DFT results

Crystal	Symmetry	Functional	Remark	Result
thorium nickel phosphide ThNi$_{2}$P$_{2}$	P4/nmm, #129	r²SCAN	-	unit-cell volume 151.1 Å³; number of atoms in the cell 10
nickel manganese chromium selenide NiMnCr$_{4}$Se$_{8}$	F$\bar{4}$3m, #216	PBEsol	doubtful	unit-cell volume 1082 Å³; number of formula units Z 4; volume per atom 19.32 Å³
Ti$_{4}$Mn$_{2}$Ga$_{5}$ intermetallic	P2/m, #10	r²SCAN	-	unit-cell volume 171.4 Å³; number of atoms in the cell 11
ordered Sn$_{0.5}$Ge$_{0.5}$S$_{0.75}$Te$_{0.25}$	Pm, #6	rev-vdW-DF2	-	unit-cell volume 210.1 Å³; number of atoms in the cell 8
aluminum protactinium vanadium oxide AlPaVO$_{6}$	P312, #149	r²SCAN	-	unit-cell volume 100.8 Å³; number of atoms in the cell 9; volume per atom 11.20 Å³
AgMn2GaTe4	I-42m	HISS	-	unit-cell volume 504.4 Å³; number of formula units Z 2
MoMnRh$_{2}$ intermetallic	I4/mmm, #139	r²SCAN	-	unit-cell volume (Z = 2) 113.0 Å³; volume per atom 14.12 Å³
gallium mononitride	R$\bar{3}$m, #166	LAK	-	unit-cell volume (hexagonal axes, 12 atoms) 149.9 Å³